According to full matrix elements in PBEsol, on HSE06's bands, chalcopyrite-type LiPN2 has a μe from full e–ph matrix elements of 310 cm²/(V s) and a full-matrix-element hole mobility of 52 cm²/(V s).